Calculated properties

RhVO4 (Cmcm) by r²SCAN -> largest ωLO among the polar modes 951 cm-1
CrSiS3 (R-3) by r2SCAN+rVV10 and HSE06 -> largest ωLO among the polar modes 565 cm-1
SrLuCuSe3 (Cmcm) by r²SCAN -> largest ωLO among the polar modes 206 cm-1
triclinic CuWO4 (P-1) by PBEsol+U -> largest ωLO among the polar modes 924 cm-1
CaAg2ZrF8 (I-4) by r²SCAN -> largest ωLO among the polar modes 511 cm-1
Ge2SiSe4 (P21/c) by r2SCAN and r2SCAN+rVV10 -> largest ωLO among the polar modes 449 cm-1
Sr2CaAl2As4 (C2/m) by r2SCAN and r2SCAN+rVV10 -> largest ωLO among the polar modes 395 cm-1
CaMg2P2 (P-3m1) by r²SCAN -> largest ωLO among the polar modes 401 cm-1
GeVO4 (I41md) by r2SCAN+U and HSE06 -> largest ωLO among the polar modes 844 cm-1
CoSF (P2/m) by r2SCAN and HSE06 -> largest ωLO among the polar modes 388 cm-1
Bi6SnSe10 (R-3m) by r2SCAN and r2SCAN+rVV10 -> largest ωLO among the polar modes 181 cm-1
Cu2GaBSe4 (I-4) by r²SCAN -> largest ωLO among the polar modes 543 cm-1
ordered Sn0.5Ge0.5S (Pmc21) by r2SCAN and r2SCAN+rVV10 -> largest ωLO among the polar modes 323 cm-1
Ca2ScOsO6 (P21/c) by r2SCAN and HSE06 -> largest ωLO among the polar modes 772 cm-1
CsDyMo2O8 (P2/c) by r²SCAN -> largest ωLO among the polar modes 966 cm-1
Sr3PdGa10O20 (C2/m) by r²SCAN -> largest ωLO among the polar modes 849 cm-1
ZrGe2O6 (C2/c) by r²SCAN -> largest ωLO among the polar modes 990 cm-1
CoInGa2O6 (C2/c) by r2SCAN+U and HSE06 -> largest ωLO among the polar modes 768 cm-1
Al2Se2S (Imm2) by r2SCAN and r2SCAN+rVV10 -> largest ωLO among the polar modes 545 cm-1
SrGaIrO5 (C2/c) by r2SCAN and PBEsol+U -> largest ωLO among the polar modes 741 cm-1
Sr2CuFeO3S (P4/nmm) by r2SCAN and PBEsol+U -> largest ωLO among the polar modes 663 cm-1
Sc2Te3 (P21/m) by r2SCAN and r2SCAN+rVV10 -> largest ωLO among the polar modes 273 cm-1
spinel ZnGa2O4 (Fd-3m) by r²SCAN -> largest ωLO among the polar modes 669 cm-1
LiTbSe2 (R-3m) by r²SCAN -> largest ωLO among the polar modes 311 cm-1
NaTlF4 (P3121) by r²SCAN -> largest ωLO among the polar modes 467 cm-1
Ba3LaScS6 (R-3c) by r2SCAN and r2SCAN+rVV10 -> largest ωLO among the polar modes 336 cm-1
Sr2SiO3Cl2 (I4/m) by r²SCAN -> largest ωLO among the polar modes 1063 cm-1
Mn2ZrWO8 (Cmmm) by r2SCAN+U and HSE06 -> largest ωLO among the polar modes 796 cm-1
skutterudite CoSb3 by r²SCAN -> largest ωLO among the polar modes 282 cm-1
inverse spinel NiAl2O4 (Imma) by PBEsol+U -> largest ωLO among the polar modes 801 cm-1
Cs2Pt (P63/mmc) by r²SCAN -> largest ωLO among the polar modes 86 cm-1
LiZn(SO4)F (Pnma) by r²SCAN -> largest ωLO among the polar modes 1248 cm-1